DFT-PBEsol run on fluorite calcium fluoride finished: unit cell volume = 159.3 Å³, number of formula units Z = 4
DFT-PBE run on Nb2Ag2O3Se3 (space group R3) finished: unit cell volume (hexagonal axes, 30 atoms) = 548.5 Å³, volume per atom = 18.28 Å³
optB88-vdW run on KS (space group P-62m) finished: unit cell volume = 363.3 Å³, number of atoms in the cell = 12
AM05 run on ZnKAs (space group P-6m2) finished: unit cell volume (3 atoms) = 78.78 Å³
rSCAN run on rock-salt MgSe (space group Fm-3m) finished: unit cell volume = 162.8 Å³, number of formula units Z = 4
optB86b-vdW run on Y3O4Br (space group P4/mmm) finished: unit cell volume = 135.7 Å³, number of formula units Z = 1
SevenNet-l3i5+D3(BJ) (machine-learned potential) run on SbIn3S6 (space group P21/m) finished: unit cell volume = 457.7 Å³, number of formula units Z = 2, volume per atom = 22.88 Å³
DFT-r2SCAN run on InPt2Mg (space group I4/mmm) finished: unit cell volume (Z = 2) = 131.9 Å³